La4RuRh in C2/c, no. 15 / DFT (r2SCAN) / energy above hull 24 meV/atom / cohesive energy 5.02 eV/atom / states at Fermi level 0.85 per eV per atom / unenhanced Sommerfeld coefficient 12.00 mJ/(mol K²) / density 6.76 g/cm³